Simulation summary

* orthorhombic Hf$_2$PdSi$_2$ (Immm): r2SCAN average Bader volume of Hf 14.4 Å³, average Bader volume of Pd 19.4 Å³, average Bader volume of Si 17.1 Å³
* rhombohedral AlBAs$_2$ (R3m), -2% uniaxial strain along [1-100]: r2SCAN a-axis length 3.644 Å, c lattice constant 18.62 Å, mass density 4.311 g/cm³, mean distance to the closest neighbouring atom 2.172 Å, shortest As–neighbor distance in the first coordination shell 2.076 Å, largest As–ligand distance in the first coordination shell 2.461 Å
* chalcopyrite zinc silicon arsenide, temperature: 600, bands: hse06, doping: 20: Boltzmann transport at a constant relaxation time (r2SCAN's bands fitted to HSE06's, with spin-orbit coupling) constant-relaxation-time thermoelectric power for 10²⁰ holes/cm³ at 600 K 191 uV/K, conductivity effective mass at a hole concentration of 10²⁰ cm⁻³ and 600 K 0.48 m_e, complexity factor N$_v$*K* at a hole doping level of 10²⁰ cm⁻³ and T = 600 K 2.8, (S²σ)_max for hole doping (CRTA, τ = 10 fs, T = 600 K) 30.2 μW/(cm K²), maximum p-type power factor along the best axis at 600 K (τ = 10 fs) 34.0 μW/(cm K²), p-type PF_best/PF_worst at 600 K and the optimal doping for the best axis 1.2
* hexagonal ZrPtZn (P-62m): PBEsol formation energy from the elements -0.83 eV atom⁻¹
* tetragonal Sr$_2$Sb$_2$Te (I4/mmm): r2SCAN+rVV10 n(Sb 5s) per atom summed over filled states 1.8, antimony 5s band centre (filled states only, Fermi level at zero) -9.09 eV, n(Sb 5p) per atom summed over filled states 3.8, antimony 5p band centre (filled states only, Fermi level at zero) -2.54 eV, n(Te 5s) per atom summed over filled states 1.9, tellurium 5s band centre (filled states only, Fermi level at zero) -11.12 eV
* C8H19NO8 (P-1): r2SCAN+rVV10 formation energy from the elements -0.64 eV atom⁻¹
* Hf2Mo2C3 (I4/mmm): HSE06 (remark: doubtful: it includes the strain energy of another functional's geometry) formation energy from the elements -0.49 eV atom⁻¹
* tetragonal ScCo$_2$NiC (P4/mmm): r2SCAN interband part of Im ε(ω) at a photon energy of 3 eV 14, interband part of Im ε(ω) at a photon energy of 5 eV 10
* orthorhombic Ca$_3$Mg$_2$Al (Cmmm): r2SCAN n(Al 3p) per atom summed over filled states 3.4, aluminum 3p band centre (filled states only, Fermi level at zero) -1.24 eV
* monoclinic RuAsTe (P2$_1$/c): r2SCAN n(Te 5s) per atom summed over filled states 1.7, Te 5s-band center vs. VBM (occupied states) -12.22 eV, n(Te 5p) per atom summed over filled states 3.9, Te 5p-band center vs. VBM (occupied states) -4.17 eV
* orthorhombic Ag$_5$Au$_6$Sb (Immm): r2SCAN density of states at the Fermi level 0.26 per eV per atom
* Ta5Ge3 (I4/mcm): optB86b-vdW formation energy from the elements -0.38 eV atom⁻¹
* CoAg5 (Cmmm): PBEsol (remark: not the ground state) minimum optical phonon frequency ω$_{min}$ at the Γ point (imaginary modes negative) 103.6 1/cm
* tetragonal Zr$_2$In$_3$ (P4/m): r2SCAN Zr 4d projected DOS at the Fermi level (states/eV per Zr atom) 0.90, In 5s projected DOS at the Fermi level (states/eV per In atom) 0.034, In 5p projected DOS at the Fermi level (states/eV per In atom) 0.17
* orthorhombic Rb$_2$ZnTe$_2$ (Ibam): r2SCAN+rVV10 minimum Zn–Te interatomic distance 2.70 Å, minimum Rb–Zn interatomic distance 3.61 Å
* hexagonal PdCr$_7$N$_{16}$ (P-6m2): HSE06 calculated band gap 0.00 eV